Computed values

formula; symmetry; system; method; remark; result
LiScGaZr2N5; P3m1; -; r²SCAN; -; calculated band gap 1.05 eV
SrAg2CuCl6; P1; -; r2SCAN+rVV10 shifted to the HSE06 gap; -; "refractive index at 589 nm (at 29° from a) 0.53; refractive index at 589 nm (at 16° from c) 1.67; refractive index at 589 nm (at 54° from b) 1.85"
Ta3Fe3N; Fd-3m; -; r²SCAN; -; "states at Fermi level with spin-orbit coupling 0.43 per eV per atom; cohesive energy with spin-orbit coupling 6.39 eV/atom"
MgBeTe2; Pna21; start: r²SCAN; G0W0@r2SCAN; -; "least direct gap by G0W0 from r2SCAN 3.96 eV; excess of the least direct gap over the band gap by G0W0 from r2SCAN 0.00 eV"
K2RaAm2O7; I4/mmm; -; HSE06; -; calculated least direct gap 2.86 eV
β-MoTe2(001)/CaSe(100) interface, lattice match 2; -; -; r2SCAN+rVV10; this method failed a lab check: work of separation; work of separation 0.301 J/m²
CsZnUSe3; Cmcm; -; r2SCAN+rVV10; -; "cohesive energy 4.13 eV/atom; density 5.97 g/cm³; formation energy with spin-orbit coupling -1.346 eV/atom"
Al2AsSb; Pmm2; -; PBEsol; doubtful; static dielectric constant 12.8
Sr2ZrPdO6; Fm-3m; -; PBEsol; -; "mean electronic relative permittivity 6.272; long-wavelength refractive index (mean over directions) 2.504; birefringence (extraordinary less ordinary index) 0.000"
MgPtAgZn; F-43m; -; r²SCAN; -; "interband ε2 (0.5 eV) 34; interband ε2 (0.75 eV) 66; interband ε2 (1 eV) 24; interband ε2 (1.25 eV) 12; interband ε2 (1.5 eV) 6.5; interband ε2 (2 eV) 2.7"
AgGe2As3; Cmc21; temperature: 300; Boltzmann equation in PET-MAD, on a structure that the potential relaxed and DFT didn't; -; "mean lattice thermal conductivity at 300 K by the Boltzmann equation in a learned potential 4.14 W/(m K); lattice thermal conductivity in its best direction at 300 K by the Boltzmann equation in a learned potential 4.58 W/(m K); lattice thermal conductivity in its worst direction at 300 K by the Boltzmann equation in a learned potential 3.90 W/(m K); ratio of the best direction's lattice thermal conductivity to the worst's at 300 K by the Boltzmann equation in a learned potential 1.18; mean lattice thermal conductivity with one isotope of each element at 300 K by the Boltzmann equation in a learned potential 4.19 W/(m K); mean width of the phonons, as a share of their frequency, at 300 K by the Boltzmann equation in a learned potential 1.51 %"
Au2Al2SeS3; Cm; -; r²SCAN; -; lowest optical phonon at the zone centre (negative if imaginary) 54.39 cm⁻¹
Mg2C3 (magnesium sesquicarbide); Pnnm; -; r²SCAN; -; "mean Bader charge (Mg) 1.68 e; mean Bader charge (C) -1.12 e"
CaAu6Sn; P-1; 119Sn Mössbauer spectrum; r²SCAN; -; "isomer shift against CaSnO3 or SnO2 (Sn) 2.29 mm/s; quadrupole splitting (Sn) -1.26 mm/s; field gradient Vzz (Sn) 13.4 ×10²¹ V/m²; field gradient's asymmetry (Sn) 0.92"
Fe3Pt4Ga; Pmmm; -; r²SCAN; -; bulk modulus 209 GPa
SrMg2V2O8; I41cd; at 300 K; r²SCAN; -; "median free path (heat carriers) 9.8 nm; median speed (heat carriers) 2.4 km/s; median lifetime (heat carriers) 4.1 ps"
C19H16ClNO2; P-1; -; r2SCAN+rVV10; -; "field gradient Vzz (N) -9.16 ×10²¹ V/m²; field gradient's asymmetry (N) 0.19; quadrupole coupling size (N) 4.53 MHz; highest NQR line (N) 3.61 MHz; field gradient Vzz (Cl) 34.8 ×10²¹ V/m²; field gradient's asymmetry (Cl) 0.12"
CeYbS3; Cmcm; (011) face, outermost layer S, subsurface S, S and Ce2Yb2; r²SCAN; -; work function 5.61 eV
BiNi2Te2; R-3m; -; r2SCAN+rVV10; -; "width of hyperbolic range 0.00 eV; mean interband ε2 from 800 to 2500 nm 41"
BaIn2O4; R-3m; -; r2SCAN+D3(BJ); doubtful; hole mass (harmonic mean over directions) 2.686 m_e
MgGaAlTe4; I-4; -; r2SCAN and r2SCAN+rVV10; -; "largest Pockels coefficient 5.33 pm/V; largest n3r 101 pm/V; largest n3r over the permittivity along the field 10.7 pm/V"
CaFeSn(PO4)3; R3c; -; r2SCAN+U and HSE06; signs depend on the cell's orientation; "piezoelectric strain coefficient (d15) 1.2 pC/N; piezoelectric strain coefficient (d22) -0.1 pC/N; piezoelectric strain coefficient (d31) 0.5 pC/N; piezoelectric strain coefficient (d33) 1.0 pC/N"
RhBi3; Pnma; -; r2SCAN+rVV10; metallic, and in good metals electrons carry most of the heat; "electronic thermal conductivity by Wiedemann Franz at 300 K (r2SCAN) 8.5 W/(m K); bulk over shear modulus 2.77; longitudinal sound speed 2.55 km/s; transverse sound speed 1.26 km/s; mean sound speed 1.41 km/s; Debye temperature 140 K; minimum lattice thermal conductivity 0.31 W/(m K)"
Cr3Ni3Pd; Amm2; -; r²SCAN; -; "density 8.48 g/cm³; energy above competing phases 35 meV/atom; cohesive energy 4.08 eV/atom; states at Fermi level 0.72 per eV per atom"